Simulation summary

Compound	Space group	Functional	Remark	Dissociative adsorption barrier of gas-phase N₂ (MLIP, on MLIP-relaxed structures) [eV]
hexagonal In₃Ag₂PdY₃(11-21) surface	P-62m	PET-MAD, on structures that it relaxed and DFT didn't	on the YAg side of (11−21), with the saddle 0.17 eV below the gas	0.00